{"compound": "P-4m2 CdZnTe2(100) [zincblende (110)] on R3m InSe(0001)", "method": "r2SCAN+rVV10 with HSE06 band edges", "valence offset (film less substrate) [eV]": 0.35, "conduction offset (film less substrate) [eV]": 0.75}
{"compound": "Nb6Mn6BeGeSi2As2", "space_group": "P3", "system": "double counting: fixed, bands: r2scan, kelvin: 600", "method": "r2SCAN+DMFT at 600 K with a fixed double counting", "magnetic ions' share of the states at the poorer edge of the gap by DMFT, taken as 0 if there is no gap or a wide band sets it [%]": 0.00}
{"compound": "SrCa2BN3", "space_group": "P4/mmm", "method": "r2SCAN", "elastic constant (C11) [GPa]": 155, "elastic constant (C12) [GPa]": 38.0, "elastic constant (C13) [GPa]": 38.7, "elastic constant (C33) [GPa]": 191, "elastic constant (C44) [GPa]": 0.2, "elastic constant (C66) [GPa]": 56.0}
{"compound": "Y3PdPt2In3", "space_group": "P-62m", "method": "r2SCAN", "electron phonon coupling lambda": 0.66, "three lowest branches share of lambda [%]": 22, "superconducting temperature [K]": 2.8, "superconducting temperature anisotropic [K]": 3.5, "superconducting temperature by McMillan's formula [K]": 3.1, "superconducting temperature by Allen and Dynes formula [K]": 3.2}
{"compound": "Tm/InAlAs2(110) interface", "method": "r2SCAN", "interface energy [J/m²]": -2.91}
{"compound": "CuNiO2", "space_group": "C2/m", "method": "r2SCAN+U", "remark": "without LO-TO splitting", "highest zone-center phonon frequency [cm-1]": 570}
{"compound": "GaCr3HfSe8", "space_group": "R3m", "method": "r2SCAN", "remark": "without LO-TO splitting", "highest zone-center phonon frequency [cm-1]": 285}
{"compound": "VGe2", "space_group": "P6222", "method": "r2SCAN+rVV10", "calculated band gap [eV]": 0.00}
{"compound": "Ni3SnS4", "space_group": "C2", "method": "r2SCAN", "volume [Å³/atom]": 18.2}
{"compound": "Sr2SiS4", "space_group": "P21/m", "system": "(001) surface, ending in Sr over S", "method": "r2SCAN", "surface energy [J/m2]": 0.47}
{"compound": "RbBr2", "space_group": "I4/mmm", "method": "PBEsol", "lowest optical phonon at the zone centre (negative if imaginary) [cm⁻¹]": 16.10}
{"compound": "HfCr6Ga6", "space_group": "Imm2", "method": "r2SCAN", "states at Fermi level with spin-orbit coupling [per eV per atom]": 0.44}
{"compound": "Sc3Co4Pd2In3", "space_group": "P-3m1", "system": "double counting: fixed, bands: r2scan, kelvin: 600", "method": "r2SCAN+DMFT at 600 K with a fixed double counting", "magnetic ions' share of the states at the poorer edge of the gap by DMFT, taken as 0 if there is no gap or a wide band sets it [%]": 0.00}
{"compound": "La3CeCu2O8", "space_group": "Amm2", "method": "PBEsol", "lattice constant a [Å]": 5.607, "lattice constant b [Å]": 5.610, "lattice constant c [Å]": 12.11, "density [g/cm³]": 7.080, "mean distance to the nearest neighbour [Å]": 2.168, "shortest distance from Ce to its first shell of neighbours [Å]": 2.257}
{"compound": "ZnPtF6", "space_group": "R-3", "system": "S_F defect", "method": "r2SCAN with HSE06 band edges", "unpaired electrons (charge +2)": 1, "unpaired electrons (charge +1)": 2, "unpaired electrons (charge 0)": 1, "unpaired electrons (charge -1)": 0.00}
{"compound": "Sr2In3Al", "space_group": "Cm", "method": "r2SCAN", "interband ε2 (0.5 eV)": 27, "interband ε2 (0.75 eV)": 27, "interband ε2 (1 eV)": 29, "interband ε2 (1.25 eV)": 27, "interband ε2 (1.5 eV)": 26, "interband ε2 (2 eV)": 31}